Calculated properties

Calculations on PaSb (R-3m, #166) with r²SCAN+rVV10 yield a volume of 29.7 Å³/atom.

Calculations on Ti2SnS5Se (P3m1) with SCAN+rVV10 (remark: doubtful: the gap is so narrow that the bands may be crossed or inverted) yield a computed smallest direct gap of 0.222 eV.

With r2SCAN, we obtain for Mg2KCs2F7 (I4/mmm, #139) a mean electron mass of 0.95 m_e.

Calculations on C16H18FN (C2, #5) with r²SCAN+rVV10 yield an electron mass (along b) of 5.0 m_e.

Calculations on 1L-HfSe2/RuAl(110) with r²SCAN+rVV10 yield a unrelaxed work of separation of 1.11 J/m², a spacing of 2.45 Å, a work function of the contact of 4.86 eV and a change of vacuum level on adding the sheet of 0.00323 eV.

Calculations on PtLuP (P-6m2, #187) with HSE06 yield a computed band gap with spin-orbit coupling of 0.00 eV.

Calculations on Mg2VO4 (I41/amd) with r²SCAN+U yield a volume of 10.3 Å³/atom.

Calculations on InVRh2 (P4/mmm, #123) with r2SCAN yield a states at the Fermi level per eV per atom of its element (Rh 4d) of 0.39, a states at the Fermi level per eV per atom of its element (V 3d) of 0.91, a states at the Fermi level per eV per atom of its element (In 5s) of 0.016 and a states at the Fermi level per eV per atom of its element (In 5p) of 0.13.

With DD-r²SCANH, we obtain for SrO2 (Pnma, #62) a computed smallest direct gap of 6.752 eV.

Calculations on the (110) surface plane of cubic CdSe (F-43m, #216) with r2SCAN yield a surface energy of 0.37 J/m2.

With r²SCAN + SOC, we obtain for IrNiFe14 (Cmmm, #65) an orbital moments (spins along c, Ni) of 0.057 μB.

Calculations on Al3Cu2NiZrY2 (Amm2, #38) with r2SCAN yield a field gradient Vzz (Ni) of -1.99 ×10²¹ V/m², a field gradient's asymmetry (Ni) of 0.43, a quadrupole coupling size (Ni) of 7.80 MHz, a highest NQR line (Ni) of 4.02 MHz, a field gradient Vzz (Cu) of 2.49 ×10²¹ V/m² and a field gradient's asymmetry (Cu) of 0.20.